Calculated properties

[r2SCAN with HSE06 band edges] CaMg₂/GaN(101̄0) Schottky junction (remark: this method failed its lab check): barrier height Φ_Bn = 1.42 eV, barrier height Φ_Bp = 1.73 eV
[r2SCAN+rVV10 with HSE06 band edges] tetragonal HfSiS(001)/cubic RbCl(100) interface (remark: this method failed a lab check: a barrier's change between two metals on one substrate): barrier height Φ_Bn = 3.88 eV, barrier height Φ_Bp = 2.41 eV
[r2SCAN+rVV10 with HSE06 band edges] Sb(0001)/ZrO₂(001) (baddeleyite structure): barrier height Φ_Bn = 1.53 eV
[r2SCAN+rVV10 with HSE06 band edges] hexagonal MoN(101̄0)/cubic Si(110) interface (remark: this method failed a lab check: a barrier's change between two metals on one substrate): barrier height Φ_Bn = 0.251 eV, barrier height Φ_Bp = 0.865 eV
[r2SCAN+rVV10 with HSE06 band edges] fcc Au(111)/cubic Na₂Se(111) interface (remark: this method failed a lab check: a barrier's change between two metals on one substrate): barrier height Φ_Bn = 1.70 eV, barrier height Φ_Bp = 1.25 eV
[r2SCAN+rVV10 with HSE06 band edges] Pt₃Sn(111)/WO₃(010) (monoclinic tungsten trioxide structure): barrier height Φ_Bn = 0.18 eV
[r2SCAN+rVV10 with HSE06 band edges] trigonal NiTe₂(0001)/InSe(0001) [P6̄m2] interface (remark: this method failed a lab check: a barrier's change between two metals on one substrate): barrier height Φ_Bn = 0.08 eV, barrier height Φ_Bp = 1.02 eV
[r2SCAN+rVV10 with HSE06 band edges] fcc Ni(100)/orthorhombic CaMnO₃(010) interface (remark: this method failed a lab check: a barrier's change between two metals on one substrate): barrier height Φ_Bn = -0.19 eV, barrier height Φ_Bp = 2.10 eV
[r2SCAN+rVV10 with HSE06 band edges] hexagonal C(0001)/tetragonal GeO₂(100) interface (remark: this method failed a lab check: a barrier's change between two metals on one substrate): barrier height Φ_Bn = 0.00 eV, barrier height Φ_Bp = 3.75 eV
[r2SCAN with hybrid band edges] amorphous Hf₀.₄Zr₀.₆O₂ on top of GaN (remark: a learned potential made the glass; this method failed a lab check: barrier for electrons): barrier height for electrons going from GaN to Hf0.4Zr0.6O2 = 1.351 eV
[r2SCAN+rVV10 with HSE06 band edges] hexagonal Re(0001)/hexagonal BaNiO₃(101̄0) interface (remark: this method failed a lab check: a barrier's change between two metals on one substrate): barrier height Φ_Bn = 0.56 eV, barrier height Φ_Bp = 2.64 eV
[r2SCAN with HSE06 band edges] Mo₂C/GaAs(100) Schottky junction (remark: this method failed a lab check: a barrier's change between two contacts on one III–V crystal; this method failed a lab check: a barrier's change between two nitrides or other such compounds on Si or Ge): barrier height Φ_Bn = 0.669 eV, barrier height Φ_Bp = 0.556 eV
[DFT-r2SCAN] interface of CoSi2(111) on Si(111), type A (remark: an idealized interface; this method failed its lab check): electron Schottky barrier height = 0.26 eV, valence-band Schottky barrier = 0.51 eV
[r2SCAN+rVV10 with HSE06 band edges] Pm-3m RuAl(110) on Fm-3m TbN(100) (remark: this method failed a lab check: a barrier's change between two metals on one substrate; 4f levels left out): barrier height Φ_Bn = -0.05 eV, barrier height Φ_Bp = 0.78 eV
[r2SCAN+rVV10 with HSE06 band edges] Pd(111) on CaWO4(112) (scheelite structure): barrier height Φ_Bn = 2.04 eV
[r2SCAN+rVV10 with HSE06 band edges] tetragonal TiAl₃(101)/hexagonal ZnS(101̄0) [4H polytype] interface (remark: this method failed a lab check: a barrier's change between two metals on one substrate): barrier height Φ_Bn = 1.22 eV, barrier height Φ_Bp = 2.22 eV
[r2SCAN with HSE06 band edges] Sn on InGaP2(110) (remark: this method failed a lab check: a barrier's change between two contacts on one III–V crystal; this method failed a lab check: a barrier's change between two nitrides or other such compounds on Si or Ge): barrier height Φ_Bn = 0.87 eV, barrier height Φ_Bp = 0.86 eV
[r2SCAN+rVV10 with HSE06 band edges] Cr(110)/SiO₂(100) (rutile structure) (remark: the interface didn't stay intact): barrier height Φ_Bn = 3.67 eV [observed: Cr on SiO2 (amorphous): Schottky barrier for electrons = 3.28 eV (film, SiO2 electron affinity taken as 0.9 eV, C-V)]
[r2SCAN with HSE06 band edges] ZrSi₂/Si(100) Schottky junction, with interfacial N (remark: this method failed its lab check): barrier height Φ_Bn = 0.41 eV, barrier height Φ_Bp = 0.71 eV
[r2SCAN with hybrid band edges] amorphous GaTaO₄ on top of 4H-SiC (remark: a learned potential made the glass; this method failed a lab check: barrier for electrons): barrier height for electrons going from 4H-SiC to GaTaO₄ = 0.429 eV
[r2SCAN+rVV10 with HSE06 band edges] single-layer Sb₂Te₃/AuAl₂(111) (remark: this method failed a lab check: a barrier's change between two contacts, against spectra): barrier height Φ_Bn = -0.396 eV, barrier height Φ_Bp = 1.13 eV
[r2SCAN+rVV10 with HSE06 band edges] single-layer ZrSe₃/graphite (remark: this method failed a lab check: a barrier's change between two contacts, against spectra): barrier height Φ_Bn = 0.381 eV, barrier height Φ_Bp = 0.843 eV
[r2SCAN+rVV10 with HSE06 band edges] fcc Ag(111)/orthorhombic Sr₂Si(100) interface (remark: this method failed a lab check: a barrier's change between two metals on one substrate): barrier height Φ_Bn = 0.497 eV, barrier height Φ_Bp = 0.295 eV
[r2SCAN+rVV10 with HSE06 band edges] Ta(110)/HfO₂(210) (polar orthorhombic hafnia structure): barrier height Φ_Bn = 1.92 eV